DFT results

Be₂NI (space group P-42₁m, no. 113) / r2SCAN+rVV10 / volume of the unit cell (8 atoms): 145.0 Å³ / volume per atom: 18.13 Å³
BaNi₇Al₄Ti₂O₁₈ (space group P-1, no. 2) / r2SCAN+U / volume of the conventional unit cell (32 atoms): 324.2 Å³ / volume per atom: 10.13 Å³
ZnCo3Fe8O16 (space group P1) / r2SCAN+U / conventional cell volume: 298.2 Å³ / number of atoms in the cell: 28
CsInTe₂ (space group C2/c, no. 15) / PBE+D3 (remark: it relaxed far from the starting structure) / volume of the conventional unit cell (64 atoms): 2726 Å³ / volume per atom: 42.60 Å³
ZrSiSb₂ (space group Amm2, no. 38) / r2SCAN / cell volume (8 atoms): 178.5 Å³
InGa₃Sb₂As₂ (space group R3m, no. 160) / LDA / conventional cell volume (hexagonal axes): 632.9 Å³ / number of formula units Z: 3
IrIn (space group Pm-3m, no. 221) / PBE / volume of the unit cell (2 atoms): 34.54 Å³
Li₂BeSiO₄ (space group I-42m, no. 121) / r2SCAN / conventional cell volume: 137.6 Å³ / number of atoms in the cell: 16
Sr3TiSiO7 (space group I4mm) / r2SCAN / volume of the unit cell: 289.4 Å³ / number of formula units Z: 2 / volume per atom: 12.06 Å³
TiTaO₄ (space group Cmmm, no. 65) / PBE / volume of the conventional unit cell: 137.2 Å³ / number of formula units Z: 2 / volume per atom: 11.43 Å³
Cs₂GaF₅ (space group I4mm, no. 107) / r2SCAN / cell volume V: 360.2 Å³ / number of formula units Z: 2
CdPb₅S₂Se₄ (space group P1, no. 1) / HISS+SOC / unit cell volume (12 atoms): 337.3 Å³
MnAl (space group Pm-3m, no. 221) / LDA / volume of the conventional unit cell: 23.97 Å³ / number of formula units Z: 1 / volume per atom: 11.99 Å³
Al₂S₂Te (space group I4₁md, no. 109) / MS0 / conventional cell volume: 521.8 Å³ / number of formula units Z: 4
La2PTe (space group Pmmn) / HSE03 / unit cell volume (8 atoms): 245.1 Å³
LiFeF4 (space group C2) / r2SCAN+U / volume of the conventional unit cell: 259.9 Å³ / number of formula units Z: 4